| compound | symmetry | method | remark | result |
|---|---|---|---|---|
| W2Mo2S7Se | Pm | GFN1-xTB (tight binding) | doubtful: it relaxed to a cell whose proportions differ from the given one's by over 8% | cell volume (12 atoms) 210.3 Å³ |
| Pb2SO5 | C2/m | DFT-r2SCAN | - | cell volume 493.5 Å³; number of atoms in the cell 32; volume per atom 15.42 Å³ |
| Ca2PdPt5Al4 | Cmmm | vdW-DF-cx | - | volume of the unit cell (Z = 2) 424.6 Å³ |
| Mn3Fe5 | Pmm2 | MACE-MPA-0 (machine-learned potential) | - | unit-cell volume (Z = 1) 83.79 Å³; volume per atom 10.47 Å³ |